Compound; Symmetry; Case; Method; Remark; Result
Pb2O3; Cmcm, #63; p-type conduction; r2SCAN+SOC; The undoped crystal's own electrons and holes change the coefficient by 10 μV/K or more up to 10¹⁸ per cm³ at 900 K, and the second set's often at heavier doping and lower temperature too. Those values hang on the gap, and on giving electrons and holes the same relaxation time. r2SCAN usually makes a gap too narrow. HSE06 gives these bands a gap of 1.86 eV; highest power factor over relaxation time (900 K) 53 ×10¹⁰ W/(m K² s)
Ruddlesden–Popper Sr3Ti2O7; I4/mmm, #139; N(O), 8g (0, 0.5, 0.1); r2SCAN with HSE06 band edges; -; emission width at 300 K (electron capture at charge 0) 0.68 eV